Simulation summary

1. strontium selenate (SrSeO<sub>4</sub>) [I4<sub>1</sub>/a, no. 88]: r²SCAN static dielectric constant κ 9.0
2. NSe<sub>2</sub> [P1, no. 1]: r²SCAN and r²SCAN+rVV10 static dielectric constant κ 5.4
3. Al8SbAs7 [F-43m]: r²SCAN static dielectric constant κ 10.5
4. WMoSe<sub>4</sub> [Cmm2, no. 35]: r²SCAN and r²SCAN+rVV10 static dielectric constant κ 12.2
5. Ag<sub>2</sub>In<sub>2</sub>TeSe<sub>3</sub> [C2, no. 5]: r²SCAN and r²SCAN+rVV10 static dielectric constant κ 11.7
6. Ca3AlAs3 [Pnma]: r²SCAN static dielectric constant κ 16.5
7. BaHgF<sub>4</sub> [P4/mmm, no. 123]: GGA-PBEsol static dielectric constant κ 11.2
8. Zr3GeO8 [I-42m], +0.75% shear strain between [001] and [110]: r²SCAN static dielectric constant κ 23.0
9. RbCdIrBr<sub>4</sub>Cl<sub>2</sub> [C2, no. 5]: GGA-PBEsol static dielectric constant κ 6.3
10. NaLiSrSiO<sub>4</sub> [I-4, no. 82], biaxially strained by -3% in the (001) plane, cell otherwise fixed: r²SCAN+D4 static dielectric constant κ 7.7
11. cubic spinel cadmium indium oxide: r²SCAN static dielectric constant κ 10.3
12. WMo<sub>2</sub>Se<sub>4</sub>S<sub>2</sub> [P3m1, no. 156]: r²SCAN and r²SCAN+rVV10 static dielectric constant κ 11.8
13. MgGa2SnN4 [Pmn21]: r²SCAN static dielectric constant κ 10.0
14. KCdCl3 [Pnma]: r²SCAN and r²SCAN+rVV10 static dielectric constant κ 7.1
15. Ca<sub>3</sub>Sc<sub>4</sub>O<sub>9</sub> [R3, no. 146]: GGA-PBEsol static dielectric constant κ 18.8
16. Sr<sub>2</sub>VO<sub>4</sub> [P2<sub>1</sub>/c, no. 14]: r²SCAN+U and HSE06 static dielectric constant κ 14.5